With SevenNet-l3i5 (machine-learned potential), we obtain for In4NSb2As (No. 6) a formation energy of 0.03 eV per atom.
Calculations on the (11-20) surface of HNiOCl (No. 186) (slab thickness = 6.6 Å) with GGA-PBEsol yield a surface energy of 0.47 J/m².